[r2SCAN+U] Ni8La15SrO32 (P1, triclinic), (001) face, on: anion: E_ads(H) on an anion = -1.20 eV